First-principles data

Q: What does r²SCAN+rVV10 give for a disordered solid solution of Mg0.891Hg0.109S in F-43m?
A: The enthalpy of mixing is 1.5 meV/atom, the mixing enthalpy interaction parameter is 0.031 eV per shared site, the density is 2.75 g/cm3 and the (V − V_Vegard)/V_Vegard is -0.1 %.